First-principles data

Task: estimate the DFT (r2SCAN) result for Ti2Pt2GaSb (I-42d).
Answer: cell volume V 450.2 Å³, number of atoms in the cell 24 and volume per atom 18.76 Å³